## GaAl3PAs3 [P3m1, No. 156]
GFN1-xTB (tight binding) results
unit cell volume: 176.3 Å³
number of formula units Z: 1

## Pt2Ni2Cu3Ru [Fmmm, No. 69]
DFT (PBEsol) results
unit cell volume (32 atoms): 395.9 Å³